First-principles data

According to DFT-r2SCAN, orthorhombic Pd₃Cu₂As [No. 65] has an ε′(633 nm) of -8.6 and an imaginary relative permittivity (2nk) at 633 nm of 20.
At the DFT-r2SCAN level, tetragonal CaFeSi₃ [No. 107] shows an ε′(633 nm) of -2.6 and an imaginary relative permittivity (2nk) at 633 nm of 20.
At the DFT-r2SCAN level, ThSi [Pnma] shows an ε′(633 nm) of -2.4 and an imaginary relative permittivity (2nk) at 633 nm of 21.
According to DFT-r2SCAN, cubic ScRuRhAl [No. 216] has an ε′(633 nm) of -0.13 and an imaginary relative permittivity (2nk) at 633 nm of 17.